Computed values

## (10-1)-oriented Gd2GeO5 surface in P21/c, monoclinic, terminated by O over O and O
DFT (r2SCAN) results
Δz of surface O (positive away from the slab center): -0.07 Å

## Ge4Te3S in P2/c, (010) surface, ending in Te over Ge2S
r²SCAN+rVV10 results
Δz of surface Te (positive away from the slab center): 0.11 Å

## (113)-oriented Sc2CoAl8 surface in P4/mmm, tetragonal, terminated by 2 Al over ScAl
DFT (r2SCAN) results
Δz of surface Al (positive away from the slab center): 0.06 Å

## (001)-oriented LiSrBi surface in Pnma, orthorhombic, terminated by Sr over Bi
r²SCAN+rVV10 results
Δz of surface Sr (positive away from the slab center): -0.21 Å

## PbZrO3 in Pbam, (011) surface, ending in O over O and O
DFT (r2SCAN) results
Δz of surface O (positive away from the slab center): 0.14 Å

## (010)-oriented SrTaF7 surface in P21/m, monoclinic, terminated by F over F and SrTaF3
DFT (r2SCAN) results
Δz of surface F (positive away from the slab center): 0.14 Å

## (11-1)-oriented K6Si2OS6 surface in P21/c, monoclinic, terminated by half a layer of K over K, half a layer of K and S
r²SCAN+rVV10 results
Δz of surface K (positive away from the slab center): -0.69 Å

## (101)-oriented ZnMnScS4 surface in Imma, orthorhombic, terminated by half a layer of Sc over Zn
DFT (r2SCAN) results
Δz of surface Sc (positive away from the slab center): -0.45 Å

## Cd2Sn2SbAs3 in C2, (100) surface, ending in half a plane of As over CdSn
r²SCAN+rVV10 results
Δz of surface As (positive away from the slab center): 0.07 Å

## KBiP2S7 in P21/c, (010) surface, ending in S over KS
r²SCAN+rVV10 results
Δz of surface S (positive away from the slab center): 0.10 Å

## (02-21)-oriented Ag3AuS2 surface in R32, rhombohedral, terminated by S over Ag
DFT (r2SCAN) results
Δz of surface S (positive away from the slab center): 0.30 Å

## LiEuSb in Pnma, (101) surface, ending in Sb over 2 Eu
r²SCAN+rVV10 results
Δz of surface Sb (positive away from the slab center): -0.17 Å

## (101)-oriented CuAu-I-type MnPt surface, terminated by MnPt over MnPt
DFT (r2SCAN) results
Δz of surface Pt (positive away from the slab center): -0.06 Å
Δz of surface Mn (positive away from the slab center): 0.07 Å

## (40-1)-oriented MgB2O4 surface in C2/c, monoclinic, terminated by O over BO
DFT (r2SCAN) results
Δz of surface O (positive away from the slab center): 0.17 Å

## (114)-oriented Sr2Mn3Sb2O2 surface in I4/mmm, tetragonal, terminated by half a layer of Mn over SrSb
DFT (r2SCAN) results
Δz of surface Mn (positive away from the slab center): -0.36 Å

## (011)-oriented ZnGa2O4 surface in Imma, orthorhombic, terminated by half a layer of Zn2Ga over O
DFT (r2SCAN) results
Δz of surface Zn (positive away from the slab center): -0.70 Å
Δz of surface Ga (positive away from the slab center): -1.66 Å

## (101)-oriented SrRuO4 surface in I41/a, tetragonal, terminated by Sr over O
DFT (r2SCAN) results
Δz of surface Sr (positive away from the slab center): -0.33 Å

## (111)-oriented B2 YRh surface in Pm-3m, cubic, terminated by half a layer of Rh over Y
DFT (r2SCAN) results
Δz of surface Rh (positive away from the slab center): -0.52 Å

## (01-12)-oriented Nb7Ni6 mu phase surface, terminated by NbNi2 over Nb
DFT (r2SCAN) results
Δz of surface Ni (positive away from the slab center): -0.16 Å
Δz of surface Nb (positive away from the slab center): -0.17 Å

## (100)-oriented La3GaOS5 surface in Pnma, orthorhombic, terminated by S over Ga
DFT (r2SCAN) results
Δz of surface S (positive away from the slab center): -0.30 Å